Calculated properties

HSE06 hybrid DFT predicts that K2Li2ZrO4 in C2/m has a calculated least direct gap of 5.42 eV and a calculated band gap with spin-orbit coupling of 5.33 eV.
SevenNet-l3i5 (machine-learned potential) predicts that Y2CoPt in P4/mmm has a formation energy of -0.67 eV/atom.
r2SCAN+rVV10 predicts that C11H12Cl2N2OS in P-1 has a volume of 10.7 Å³/atom.
HSE06 hybrid DFT predicts that CsRbPtH4 in I-4m2 (under uniaxial strain of +1% in the [100] direction) has a lattice constant c of 8.427 Å, a density of 4.256 g/cm³, a mean distance to the nearest neighbour of 2.061 Å, a shortest distance from Cs to its first shell of neighbours of 3.091 Å, a longest distance from Cs to its first shell of neighbours of 3.097 Å and a mean transverse strain of -0.322 %.